First-principles data

ZrSiS (P4/nmm, tetragonal) by PBE => lowest optical phonon at the zone centre (negative if imaginary) 129.9 cm⁻¹
ScGa2N3 (P3m1) by PET-OMat-S (machine-learned potential) => lowest optical phonon at the zone centre (negative if imaginary) 103.3 cm⁻¹
gamma TiAl by PBE => lowest optical phonon at the zone centre (negative if imaginary) 262.9 cm⁻¹
ZrWN (P4/nmm, tetragonal) by SevenNet-l3i5 (machine-learned potential) => lowest optical phonon at the zone centre (negative if imaginary) 35.08 cm⁻¹